According to r²SCAN, the radium magnesium tantalum oxide Ra₃MgTa₂O₉ [P3̄m1, No. 164] has an electron effective mass of 1.00 m_e.